Simulation summary

[SevenNet-l3i5 (machine-learned potential)] orthorhombic Co2Ni3RhSc6 in Immm: volume = 16 Å³ per atom